[r2SCAN with HSE06 band edges] BaNbO6Sb [#163], H interstitial (remark: further charges may be stable): unpaired electrons (charge +1) = 0.00, unpaired electrons (charge 0) = 1
[r2SCAN with HSE06 band edges] O4SiZr [#141], O self-interstitial (remark: further charges may be stable): unpaired electrons (charge +2) = 0.00, unpaired electrons (charge +1) = 1, unpaired electrons (charge 0) = 0.00, unpaired electrons (charge -2) = 0.00
[r2SCAN with HSE06 band edges] strontium tungsten oxide SrWO4 [#125], F-for-O substitution (remark: further charges may be stable): unpaired electrons (charge +1) = 0.00, unpaired electrons (charge 0) = 1
[r2SCAN with HSE06 band edges] Ca3PN [Pm-3m], N vacancy (remark: further charges may be stable; The perfect crystal gains by a distortion that a defect or a carrier set off in another calculation, so it is probably unstable at 0 K, and these numbers are for the undistorted form): unpaired electrons (charge +2) = 1, unpaired electrons (charge +1) = 0.00
[r2SCAN+rVV10 with HSE06 band edges] AgVO3·H2O [Pnma], Ag vacancy (remark: further charges may be stable): unpaired electrons (charge 0) = 1, unpaired electrons (charge -1) = 0.00
[r2SCAN with HSE06 band edges] CN2O2Sm2 [#164], S-for-N substitution (remark: further charges may be stable): unpaired electrons (charge +1) = 0.00, unpaired electrons (charge 0) = 1, unpaired electrons (charge -1) = 0.00
[r2SCAN with HSE06 band edges] orthorhombic B3BiO6, Cl-for-O substitution, site 4a at 0.21 0.31 0.54 (remark: further charges may be stable): unpaired electrons (charge +1) = 0.00, unpaired electrons (charge 0) = 1
[r2SCAN+rVV10 with HSE06 band edges] Cd3S2Se [#43], N-for-S substitution, site 8a at 0 0 0.63: unpaired electrons (charge +2) = 1, unpaired electrons (charge +1) = 0.00, unpaired electrons (charge 0) = 1, unpaired electrons (charge -1) = 0.00
[r2SCAN with HSE06 band edges] CdGe2P4Zn [#82], O-for-P substitution: unpaired electrons (charge +1) = 0.00, unpaired electrons (charge 0) = 1, unpaired electrons (charge -1) = 0.00
[r2SCAN with HSE06 band edges] Ag2TiF6 [P42/mnm], O on F's site, site 8j at 0.32 0.32 0.37 (remark: further charges may be stable): unpaired electrons (charge 0) = 1, unpaired electrons (charge -1) = 0.00
[r2SCAN+rVV10 with HSE06 band edges] bismuth scandium sulfide BiScS3 [#11], S-on-Bi antisite: unpaired electrons (charge +1) = 0.00, unpaired electrons (charge 0) = 1, unpaired electrons (charge -1) = 0.00
[r2SCAN with HSE06 band edges] wurtsalt ZnZrN2 [P3m1], interstitial Zr (remark: further charges may be stable): unpaired electrons (charge +4) = 0.00, unpaired electrons (charge +3) = 1, unpaired electrons (charge +2) = 0.00, unpaired electrons (charge +1) = 1, unpaired electrons (charge -1) = 1, unpaired electrons (charge -2) = 0.00
[r2SCAN+rVV10 with HSE06 band edges] Ag2CdGeSe2Te2 [#5], vacant Cd site: unpaired electrons (charge 0) = 0.00, unpaired electrons (charge -1) = 1, unpaired electrons (charge -2) = 0.00